Simulation summary

[PBEsol+DMFT] Ir2CoPt in R3m, (11-20) surface, 6.7 Å film: electronic specific-heat coefficient γ = 42.48 mJ/(mol K²)
[r²SCAN] B2 La3 N3 Pt2 in #139: E_above_hull = 94 meV atom⁻¹, cohesive energy per atom = 6.31 eV/atom, total density of states (TDOS) at E_F = 0.22 per eV per atom, unenhanced Sommerfeld coefficient γ = 5.2 mJ/(mol K²), theoretical density = 9.44 g/cm3, formation energy with SOC = -1.313 eV/atom
[r2SCAN+rVV10, harmonic, at constant volume] Ag3 As1 Se4 in #31: r2SCAN harmonic phonon heat capacity at 298 K = 192.0 J/(mol K)
[r²SCAN] Ag1 Mg4 Pt2 in #166: E_above_hull = 6 meV atom⁻¹, cohesive energy per atom = 3.65 eV/atom, total density of states (TDOS) at E_F = 0.35 per eV per atom, unenhanced Sommerfeld coefficient γ = 5.81 mJ/(mol K²), theoretical density = 7.85 g/cm3, formation energy with SOC = -0.618 eV/atom
[PBEsol+DMFT] Co3 Ru1 Zr2 in #166: electronic specific-heat coefficient γ = 22.188 mJ/(mol K²)
[r²SCAN] TaRhPt in Imm2: E_above_hull = 69 meV atom⁻¹, cohesive energy per atom = 7.01 eV/atom, total density of states (TDOS) at E_F = 0.60 per eV per atom, unenhanced Sommerfeld coefficient γ = 4.29 mJ/(mol K²), theoretical density = 17.17 g/cm3, formation energy with SOC = -0.652 eV/atom
[r2SCAN+rVV10] AgMgGaTe3 in Cm: phonon entropy at 50 K = 52.2 J/(mol K), phonon entropy at 100 K = 113.4 J/(mol K), phonon entropy at 200 K = 199.8 J/(mol K), phonon entropy at 298 K = 256.2 J/(mol K), phonon entropy at 600 K = 358.2 J/(mol K), phonon entropy at 1000 K = 434.4 J/(mol K)
[r2SCAN+rVV10] As1 Sb2 Te1 in #166: E_above_hull = 106 meV atom⁻¹, cohesive energy per atom = 2.74 eV/atom, total density of states (TDOS) at E_F = 0.63 per eV per atom, unenhanced Sommerfeld coefficient γ = 5.92 mJ/(mol K²), theoretical density = 6.77 g/cm3, formation energy with SOC = 0.047 eV/atom
[r2SCAN+U, quasi-harmonic to first order, at constant pressure, with the electrons' part, if any] Be1 Fe2 O8 Si2 Zn1 in #146: isobaric heat capacity Cp at room temperature from r2SCAN with a Hubbard U correction = 235 J/(mol K)
[PBEsol+DMFT] Al1 B2 Fe2 in #127: electronic specific-heat coefficient γ = 32.905 mJ/(mol K²)
[r²SCAN] Co2 Sn1 U2 in #127: E_above_hull = 32 meV atom⁻¹, cohesive energy per atom = 4.87 eV/atom, total density of states (TDOS) at E_F = 1.01 per eV per atom, unenhanced Sommerfeld coefficient γ = 11.85 mJ/(mol K²), theoretical density = 12.66 g/cm3, formation energy with SOC = -0.197 eV/atom
[r2SCAN+rVV10] Br8 Cs1 H2 Os1 in #2: phonon entropy at 50 K = 115 J/(mol K), phonon entropy at 100 K = 236 J/(mol K), phonon entropy at 200 K = 396 J/(mol K), phonon entropy at 298 K = 498 J/(mol K), phonon entropy at 600 K = 689 J/(mol K), phonon entropy at 1000 K = 835 J/(mol K)
[r²SCAN] Ge3 Sn1 in #115: C_V at 50 K = 30.8 J/(mol K), C_V at 100 K = 62.0 J/(mol K), C_V at 200 K = 86.8 J/(mol K), C_V at 298 K = 93.6 J/(mol K), C_V at 600 K = 98.0 J/(mol K), C_V at 1000 K = 99.2 J/(mol K)
[PBEsol+DMFT] Ni3 Pt1 in #139: electronic specific-heat coefficient γ = 47.16 mJ/(mol K²)
[r2SCAN+rVV10] amorphous Ge8In5Se87 (remark: a learned potential made the glass): vibrational entropy S_vib at room temperature = 5.23 k_B per atom, ZPE = 25.1 meV atom⁻¹
[r²SCAN] Mg2ZrPd8 in C2/m: E_above_hull = 59 meV atom⁻¹, cohesive energy per atom = 4.41 eV/atom, total density of states (TDOS) at E_F = 0.51 per eV per atom, unenhanced Sommerfeld coefficient γ = 13.2 mJ/(mol K²), theoretical density = 9.54 g/cm3
[r²SCAN] Ca2Pd4Sb3As in P-4m2: E_above_hull = 42 meV atom⁻¹, cohesive energy per atom = 3.86 eV/atom, total density of states (TDOS) at E_F = 0.39 per eV per atom, unenhanced Sommerfeld coefficient γ = 9.3 mJ/(mol K²), theoretical density = 7.21 g/cm3, formation energy with SOC = -0.748 eV/atom
[r2SCAN+rVV10] Co2PdNb4Se12 in C2/m: E_above_hull = 0.0 meV atom⁻¹, cohesive energy per atom = 4.69 eV/atom, total density of states (TDOS) at E_F = 0.10 per eV per atom, unenhanced Sommerfeld coefficient γ = 4.6 mJ/(mol K²), theoretical density = 6.32 g/cm3
[r²SCAN] Ga1 In3 Sr3 in #12: E_above_hull = 29 meV atom⁻¹, cohesive energy per atom = 2.76 eV/atom, total density of states (TDOS) at E_F = 0.39 per eV per atom, unenhanced Sommerfeld coefficient γ = 6.37 mJ/(mol K²), theoretical density = 5.01 g/cm3
[r²SCAN] BaAg2Ge2 in I4/mmm: E_above_hull = 17 meV atom⁻¹, cohesive energy per atom = 3.47 eV/atom, total density of states (TDOS) at E_F = 0.35 per eV per atom, unenhanced Sommerfeld coefficient γ = 4.10 mJ/(mol K²), theoretical density = 7.20 g/cm3
[r2SCAN+rVV10] Bi4 Ca2 Zn3 in #64: E_above_hull = 90 meV atom⁻¹, cohesive energy per atom = 2.55 eV/atom, total density of states (TDOS) at E_F = 0.33 per eV per atom, unenhanced Sommerfeld coefficient γ = 6.93 mJ/(mol K²), theoretical density = 7.92 g/cm3, formation energy with SOC = -0.350 eV/atom
[r²SCAN] Ga2 Ni4 Sr1 in #140: E_above_hull = 46 meV atom⁻¹, cohesive energy per atom = 4.03 eV/atom, total density of states (TDOS) at E_F = 0.84 per eV per atom, unenhanced Sommerfeld coefficient γ = 13.86 mJ/(mol K²), theoretical density = 7.34 g/cm3
[PET-OMat, harmonic, on a structure that the potential relaxed and DFT didn't] Ge1 Mn1 O5 Sr1 in #15: upper edge divided by lower edge of the lowest-frequency gap in the phonon spectrum computed with a machine-learning force field (1 without a gap) = 1, ZPE (MLIP) = 66.2 meV atom⁻¹, S_vib (298 K, MLIP) = 154.4 J/(mol K)
[r²SCAN] Sn2PSe in R-3m: E_above_hull = 87 meV atom⁻¹, cohesive energy per atom = 3.28 eV/atom, total density of states (TDOS) at E_F = 0.45 per eV per atom, unenhanced Sommerfeld coefficient γ = 4.28 mJ/(mol K²), theoretical density = 6.02 g/cm3, formation energy with SOC = -0.158 eV/atom